First-principles data

* Pt2Mo-type MoNi2 in Immm, (110) surface, 4.2 Å film: DFT-PBEsol WF 4.91 eV
* KCuTe2 in P4/nmm, wavelength: 633, thickness: 10: r2SCAN, for the best-conducting or the mean polarisation first plasmon energy Ep (best-conducting or mean polarisation) 2.88 eV
* Be2C in Fm-3m, No. 225, ε_biax = -1.6% in the (001) plane: DFT-PBEsol bulk modulus 231 GPa
* β-TeI in C2/m: r2SCAN+rVV10 total (electronic + ionic) dielectric constant 30.1
* K3CrO4 in I-42m, No. 121: DFT-r2SCAN maximum on-site magnetic moment 0.75 Bohr magnetons, magnetic polarization J 0.00 T, energy of the lowest non-ferromagnetic order relative to the ferromagnetic state -1 meV per magnetic atom
* Ba2YRuO6 in Fm-3m, No. 225: DFT-r2SCAN volumetric mass density 6.40 g/cm³, E_hull (compound itself excluded from the hull) -71 meV per atom, cohesive energy Ec 5.91 eV per atom
* 4H-SiC crystal grown at 2000 °C (anion share 0.8) with Al incorporated at 10^20.25 cm⁻³: VASP (PBEsol with hybrid band edges) log₁₀ of the hole density in cm⁻³ 17.70, decimal logarithm of the compensation charge density in cm⁻³ 18.35, supersaturation (μ − μ_sat) 0.128 eV
* AgMo3 in P4/mmm, No. 123: EAM (force field) (remark: doubtful: it relaxed to a cell whose proportions differ from the given one's by over 8%) elastic constant C44 103.0 GPa, Poisson's ratio (Hill) 0.305, polycrystalline longitudinal sound velocity 5.747 km s⁻¹, polycrystalline transverse sound velocity 3.046 km s⁻¹, ΘD (elastic) 400.6 K
* ordered Rb0.5K0.5CuF3 in P4/nbm, No. 125: DFT-r2SCAN maximum on-site magnetic moment 0.72 Bohr magnetons, magnetic polarization J 0.00 T, energy of the lowest non-ferromagnetic order relative to the ferromagnetic state -55 meV per magnetic atom
* Y4Sn3Si in Amm2: DFT-PBEsol electron-phonon-coupling-weighted log-average phonon energy 14.7 meV, electron–phonon coupling constant times mean square phonon energy 88 meV²
* Gd3In in Pm-3m, No. 221: DFT-PBE maximum on-site magnetic moment 7.38 Bohr magnetons, magnetic polarization J 2.26 T, magnitude of the spin polarisation P at the Fermi energy 27 %, energy of the lowest non-ferromagnetic order relative to the ferromagnetic state 19 meV per magnetic atom
* BaCd2Pb2 in I4/mmm: r2SCAN+rVV10 magnetic moment per atom 0.00 μB per atom
* MgNi4O5 in R-3m, No. 166: r2SCAN+U volumetric mass density 6.14 g/cm³, E_hull (compound itself excluded from the hull) 10 meV per atom
* Mg3Be in P63/mmc, No. 194: r2SCAN+D4 density of electronic states g(E) within roughly 0.4 eV on either side of the Fermi level 0.290 states/eV per atom
* MgScAlO4 in R3m, No. 160: DFT-r2SCAN volumetric mass density 3.54 g/cm³, E_hull (compound itself excluded from the hull) 54 meV per atom, cohesive energy Ec 6.33 eV per atom
* LiSiBO4 in I-4, No. 82, gap: G0W0: the Bethe-Salpeter equation (on r2SCAN's bands, from G0W0's gap) calculated lowest dipole-allowed excitonic transition energy (using the G_0W_0 gap) 9.52 eV
* PtCdSn in F-43m: r2SCAN+rVV10, for the best-conducting or the mean polarisation (remark: above a zero of ε1 at 2.60 eV that is too damped to count) first plasmon energy Ep (best-conducting or mean polarisation) 12.92 eV
* TmPd2In in Fm-3m: DFT-PBE cell volume per atom 19.2 Å^3/atom
* stannite-type CuZn2GaS4, uniaxial strain ε = -1% along [001]: DFT-r2SCAN total (electronic + ionic) dielectric constant 9.0
* GaAs, (110) surface, 10.0 Å thick: DFT-PBEsol calculated bandgap energy 0.69 eV; vs measured: bulk GaAs (sphalerite, F-43m): band gap 1.43 eV (at Γ)
* MgPd4In3 in Im-3m: DFT-r2SCAN formation energy per atom -0.64 eV per atom
* LiTlAl2Te4 in I422, No. 97: r2SCAN+rVV10 cell volume per atom 29.2 Å^3/atom
* KMn4AsTe3 in I4mm, No. 107: r2SCAN+rVV10 formation energy per atom -0.63 eV per atom
* LuI3 in R-3, No. 148: a calculation of effective masses (r2SCAN on HSE06+D3's structure, without spin-orbit coupling) hole effective mass in the heaviest direction 1.92 m_e, splitting between the top two valence bands at the VBM 0.10 eV, closest approach in energy of the next band to the lowest conduction band in the vicinity of the CBM 0.04 eV, smallest separation ΔE_min to the next band for near-edge hole states 0.02 eV, direction-averaged effective mass of electrons or holes, whichever is heavier (r2SCAN) 1.10 m_e